| crystal | space group | case | method | remark | result |
|---|---|---|---|---|---|
| Pd$_{5}$CoGe$_{3}$ | No. 25 | j: 0.4, double counting: fixed, bands: r2scan, kelvin: 600 | r2SCAN+DMFT at 600 K with J = 0.4 eV and a fixed double counting | - | share of the density of states projected onto magnetic ions at the poorer gap edge in dynamical mean-field theory (0 if there is no gap or a wide band sets it) 0.00 % |
| SnNbS$_{2}$Se$_{2}$ | No. 187 | - | LDA | - | average DOS within approximately ±0.2 eV of the Fermi level 0.596 states/eV per atom |
| Al$_{2}$Ni$_{2}$TaGe | No. 139 | - | PBEsol | doubtful: the cell and its end members may not have kept one structure | mixing energy relative to TaNi$_{2}$Al$_{3}$ and TaNi$_{2}$Ge$_{3}$ in the P4/mmm structure -42.83 meV/atom |
| Cu$_{5}$Pt$_{2}$Rh | No. 139 | - | r2SCAN | - | n(Rh 4d) per atom summed over filled states 8.5; rhodium 4d band centre (filled states only, Fermi level at zero) -2.31 eV; n(Pt 5d) per atom summed over filled states 9.2; platinum 5d band centre (filled states only, Fermi level at zero) -3.21 eV; n(Cu 3d) per atom summed over filled states 9.7; copper 3d band centre (filled states only, Fermi level at zero) -2.58 eV |
| Bi$_{3}$Te$_{2}$Se$_{2}$ | No. 12 | - | r2SCAN+rVV10 | - | elastic constant C$_{44}$ 4.7 GPa; elastic constant C$_{55}$ 4.0 GPa; elastic constant C$_{66}$ 7.9 GPa; elastic constant C$_{15}$ 4.0 GPa; elastic constant C$_{25}$ 2.9 GPa; elastic constant C$_{35}$ 5.1 GPa |
| MnHfGe | No. 189 | - | r2SCAN | metallic, and in good metals electrons carry most of the heat | B/G 1.51; P-wave velocity V$_{P}$ 4.78 km/s; transverse acoustic velocity 2.83 km/s; average acoustic velocity 3.14 km/s; characteristic Debye temperature Θ 366 K; minimum lattice thermal conductivity 0.89 W/m-K |
| BeCdHgSe3 | Cm | - | PET-OMAD-S+D3(BJ) (machine-learned potential) | - | arithmetic mean of the Voigt and Reuss shear moduli 20.41 GPa; Hill-averaged Young's modulus 55.19 GPa; ν$_{VRH}$ 0.352; longitudinal sound speed in the polycrystalline material 3.656 km/s; transverse acoustic velocity v$_{T}$ in polycrystalline form 1.746 km/s; Debye characteristic temperature from elastic data 205.2 K |
| La2NiPt | Amm2 | - | r2SCAN | - | main component V$_{zz}$ of the EFG tensor at Ni 2.49 ×10²¹ V/m²; EFG asymmetry parameter η at the Ni site 0.37; magnitude of C$_{Q}$(Ni) 9.77 MHz; highest pure quadrupole resonance frequency of nickel 5.00 MHz |
| BiMgO(PO4) | P21/c | - | r2SCAN | - | ⟨V$_{Bader}$⟩(Bi) 19.1 Å3; ⟨V$_{Bader}$⟩(Mg) 4.7 Å3; ⟨V$_{Bader}$⟩(P) 2.8 Å3; ⟨V$_{Bader}$⟩(O) 14.9 Å3 |
| PdSe$_{4}$S$_{2}$Br$_{2}$ | No. 2 | - | r2SCAN+rVV10 shifted to the HSE06 gap | - | n(589 nm) at 16° from the a axis 2.50; refractive index (589 nm, 37° from c) 3.14; refractive index (589 nm, 57° from c) 3.51 |
| MoTaC | No. 129 | - | PBEsol with spin–orbit coupling | - | energy of the highest-frequency phonon mode 86 meV |
| BiTlLiNa | No. 129 | (001) surface plane | r2SCAN | - | γ$_{surf}$ 0.43 J m-2 |